DFT (r2SCAN) gives Pt$_5$ScGe (space group P4/mmm, tetragonal) a quadrupole coupling size (Ge) of 10.1 MHz and a highest NQR line (Ge) of 1.69 MHz.

DFT-PBEsol predicts that Br substituting for S (5-fold site) in BaLaAgS3 (space group Cmcm) (1 in 18) has a substitution energy of 0.5 eV.